{"formula": "tetragonal Ba4Hf3S10", "sg": "I4/mmm", "xc": "DFT (r2SCAN)", "volume of the unit cell [Å³]": 879.6, "number of atoms in the cell": 34, "volume per atom [Å³]": 25.87}
{"formula": "cubic MnZn3Se4", "sg": "P-43m", "xc": "DFT-LDA", "unit cell volume [Å³]": 171.9, "number of formula units Z": 1}
{"formula": "monoclinic CH7N7O4", "sg": "Pc", "xc": "r2SCAN+D3(BJ)", "unit cell volume [Å³]": 339.5, "number of atoms in the cell": 38, "volume per atom [Å³]": 8.935}
{"formula": "Ti4Ni3", "sg": "R-3", "xc": "DFT (r2SCAN)", "unit cell volume (hexagonal axes, 42 atoms) [Å³]": 580.0, "volume per atom [Å³]": 13.81}
{"formula": "Sm3Ru", "sg": "Pnma", "xc": "DFT (r2SCAN)", "cell volume (16 atoms) [Å³]": 450.1}
{"formula": "orthorhombic NbTaCo", "sg": "Imma", "xc": "MACE-MPA-0 (machine-learned potential)", "volume of the conventional unit cell (Z = 4) [Å³]": 190.2}
{"formula": "monoclinic Cu4SnTe4", "sg": "C2/m", "xc": "DFT (r2SCAN)", "unit cell volume [Å³]": 1768, "number of formula units Z": 8, "volume per atom [Å³]": 24.56}
{"formula": "orthorhombic ordered LaAl0.5Ga0.5", "sg": "Cmcm", "xc": "PET-OMAD-S (machine-learned potential)", "volume of the conventional unit cell (16 atoms) [Å³]": 395.1}
{"formula": "trigonal AlWCN", "sg": "P3m1", "xc": "PET-OMat-S (machine-learned potential)", "unit-cell volume [Å³]": 47.75, "number of formula units Z": 1}
{"formula": "tetragonal ordered Mg0.25Cd0.25Zn0.5S", "sg": "P-4m2", "xc": "DFT (r2SCAN)", "conventional cell volume (8 atoms) [Å³]": 173.5}
{"formula": "KAlSnPbO6", "sg": "R3", "xc": "DFT (r2SCAN)", "volume of the conventional unit cell (hexagonal axes) [Å³]": 381.4, "number of atoms in the cell": 30}
{"formula": "orthorhombic TaNi2Al", "sg": "Immm", "xc": "DFT (r2SCAN)", "unit cell volume [Å³]": 104.5, "number of formula units Z": 2, "volume per atom [Å³]": 13.07}